Compound & Space group & Method & Result \\
\hline
TlGaSb2 & P4/mmm & PBEsol & unit-cell volume (4 atoms) 103.1 Å³ \\
BaGeF$_4$ & Amm2, #38 & PBEsol & unit cell volume 213.9 Å³; number of atoms in the cell 12; volume per atom 17.82 Å³ \\
ZrNb$_2$ & Cmcm, #63 & PET-MAD-S 1.6 (machine-learned potential) & volume of the unit cell (Z = 4) 238.5 Å³; volume per atom 19.87 Å³ \\
In$_{31}$MoO$_{32}$ & I4mm, #107 & r²SCAN & conventional cell volume (Z = 2) 2328 Å³; volume per atom 18.19 Å³ \\
CNAS (Ca$_3$Al$_3$Si$_2$NbO$_{14}$) & - & MACE-MPA-0 (machine-learned potential) & cell volume V 284.4 Å³; number of formula units Z 1 \\
Na3PS4 & Pmn21 & HSE06 & cell volume V (16 atoms) 417.1 Å³ \\
Cu$_2$CdSiSe$_2$Te$_2$ & C2, #5 & MACE-MPA-0 (machine-learned potential) & unit-cell volume (Z = 2) 416.8 Å³ \\
LaRh$_4$Sn$_6$ & I$\bar{4}$2m, #121 & r²SCAN & cell volume (22 atoms) 474.8 Å³ \\